Calculations on TbNi2Ge2 (I4/mmm, No. 139) with r2SCAN (remark: metallic, and in good metals electrons carry most of the heat) yield a bulk modulus divided by modulus of rigidity of 2.36, a longitudinal speed of sound of 4.82 km s⁻¹, a shear-wave speed c_s of 2.51 km s⁻¹, a Debye sound velocity v_D of 2.81 km s⁻¹, a θ_Debye of 332 K and a minimum lattice thermal conductivity κ_min of 0.86 W/mK.